First-principles data

## ScAuAl [P-62c]
r2SCAN results
unscreened plasma energy of the conduction electrons: 2.95 eV
lowest bare plasma energy over all polarisations: 2.01 eV
energy of the lowest-lying plasmon: 12.70 eV
quasi-static Q_LSPR (−ε1/ε2) at 633 nm: 0.01
absorptance averaged over the solar spectrum in the opaque limit: 42 %
visible transmittance T_vis at a film thickness of 10 nm: 22 %

## triclinic CuNi9O10 [P-1]
r2SCAN+U results
volume: 9.2 Å³/atom

## Mg2Si2P3As [C2], Te substituting for P (site 2 of 2), 1 in 12
SevenNet-0+D3(BJ) (machine-learned potential) results
substitutional energy: 0.24 eV

## Au(111)–ML Bi2Te3 interface
r2SCAN+rVV10 results
unrelaxed W_sep: 0.772 J/m^2
vertical separation dz at the interface: 2.633 Å
contact work function: 5.252 eV
vacuum level with the sheet relative to that without it: -0.778 eV

## tetragonal Si3Ge(112) [diamond structure (110)] covered by tetragonal MgF2(100)
r2SCAN+rVV10 results
ideal work of separation: 0.64 J/m^2
shortest distance across the interface: 1.73 Å
interfacial dipole energy: -0.81 eV

## tetragonal Cs2EuO12P4 [I-4]
r2SCAN results
total magnetic moment per atom: 0.37 μ_B/atom

## tetragonal Co4MoTi5 [P4/mmm]
r2SCAN results
bulk modulus B: 162 GPa

## monoclinic Bi2O7Y2 [P21]
r2SCAN results
formation energy relative to the convex hull: 115 meV/atom
cohesive energy per atom: 5.25 eV per atom
crystallographic density Dx: 7.44 g/cm^3
formation energy per atom including spin-orbit coupling: -2.196 eV per atom

## monoclinic ordered CaTiSn0.5Si0.5O5 [C2], (010) biaxial strain, ε = +2.25%
DSH results
computed energy gap: 5.76 eV

## hexagonal LaBr3 [P63/m], holes
HSE06 + spin-orbit coupling results
Seebeck coefficient α for a doping density of 1e+18/cm³ at 300 K: 592 μV/K
Seebeck coefficient α for a doping density of 1e+19/cm³ at 300 K: 397 μV/K
Seebeck coefficient α for a doping density of 1e+20/cm³ at 300 K: 217 μV/K
Seebeck coefficient α for a doping density of 1e+21/cm³ at 300 K: 78 μV/K

## chalcopyrite Sb2SiZn, temperature: 300, mass of: Zn, mass: 112.4
Boltzmann equation in r2SCAN+rVV10, with Zn's mass set to 112.4 results
off-diagonal share of the phonon thermal conductivity at 300 K from r2SCAN Boltzmann transport with one atomic species assigned a different mass: 1.01 %
four-phonon scattering fraction for heat-carrying modes at 300 K from the Boltzmann transport equation with r2SCAN and an altered atomic mass for one element: 12.2 %
phonon MFP at 50% κL accumulation at 300 K from the r2SCAN BTE with the atomic mass of one element modified: 279.6 nm
lattice thermal conductivity along the a axis at 300 K from the Boltzmann transport equation in r2SCAN with the atomic mass of one element changed: 12.57 W/(m K)
b-axis lattice thermal conductivity at 300 K (BTE, r2SCAN) with the atomic mass of one element changed: 12.57 W/(m K)
κph ∥ c (300 K, phonon BTE, DFT-r2SCAN, modified mass for one element): 11.70 W/(m K)

## ferberite (FeWO4) [P2/c]
BEEF-vdW results
remark: in its own antiferromagnetic order
total magnetic moment per atom: 0.00 μ_B/atom

## C9H7NO4Zn [C2/c], S on O's site, site 8f at 0.21 0.01 0.3
r2SCAN+rVV10 with HSE06 band edges results
unpaired electron number in the q = +1 state: 1
unpaired electron number in the q = 0 state: 0.00

## tetragonal AlC2Hf [P4/mmm]
PBEsol results
computed energy gap: 0.00 eV

## rock-salt manganese(II) oxide [Fm-3m], (210) surface plane, top layer MnO, then MnO
r2SCAN+U results
filled surface-state position with respect to the VB maximum: 0.25 eV
energy separation of unfilled surface states below the conduction-band bottom: 0.40 eV
mean in-plane tensile surface stress: 1.8 N/m

## Zr2S2SeTe [P3m1], on the lattice of Pt2S2SeTe
r2SCAN+rVV10 results
near-Fermi-level density of states (DOS, window half-width ≈ 0.2 eV): 0.176 states/eV per atom

## monoclinic CaF5Hg [C2/c]
r2SCAN shifted to the HSE06 gap results
static refractive index n(0): 1.91
high-frequency relative permittivity: 3.66
RI at 589 nm: 1.52
zero-frequency electronic birefringence Δn(0): 0.245
birefringence at 589 nm: 1.459
photon energy at which the direct absorption coefficient reaches 1 μm⁻¹: 1.56 eV

## orthorhombic Co2Pd [Pnma]
r2SCAN results
g(EF): 0.58 per eV per atom

## monoclinic Cu2HfSTe2 [C2/m], missing Te atom, crystallographic site 4i, (x, y, z) = (0.07, 0, 0.79)
r2SCAN with HSE06 band edges results
remark: further charges may be stable
unpaired electron number in the q = +1 state: 1
unpaired electron number in the q = 0 state: 0.00

## tetragonal IrV7 [I4/mmm]
r2SCAN results
C33: 355.1 GPa
C44: 56.59 GPa
polycrystalline Poisson's ratio ν (Hill average): 0.354
polycrystalline longitudinal sound velocity: 6.109 km/s
polycrystalline transverse sound velocity: 2.906 km/s
elastic Debye temperature θD: 411.8 K

## monoclinic Br5Ce2 [P21/m]
r2SCAN+U results
elastic constant C44: 18.3 GPa
elastic constant C55: 15.0 GPa
elastic constant C66: 14.6 GPa
elastic constant C15: -3.7 GPa
elastic constant C25: -2.6 GPa
elastic constant C35: -8.8 GPa

## Ba2TaS4 [I4/mmm]
r2SCAN+rVV10 results
bulk modulus B: 71 GPa

## orthorhombic Pb3Se3SnTe [Amm2], neutral Pb antisite on the Sn site, 32-atom supercell
HSE06 results
computed largest Eg near the Fermi energy: 0.257 eV
computed energy gap between occupied and unoccupied states: 0.257 eV

## orthorhombic CuS3ScSr [Cmcm], at T = 600 K
r2SCAN results
wavenumber below which modes carry 50% of the heat in a polycrystal with 100 nm grains: 75 1/cm
wavenumber below which modes carry 90% of the heat in a polycrystal with 100 nm grains: 196 1/cm